r2SCAN shifted to the HSE06 gap run on InAlB₂O₆ (space group R3̄, #148) finished: direct absorption edge (α = 1 μm⁻¹) = 6.08 eV, calculated offset of the absorption onset above the band gap = 0.08 eV, direct absorption edge (α = 10 μm⁻¹) = 7.30 eV, direct optical absorption coefficient α at λ = 589 nm = 0.00 per μm, ideal solar cell efficiency η (thickness L = 0.5 μm, direct absorption) = 0.0 %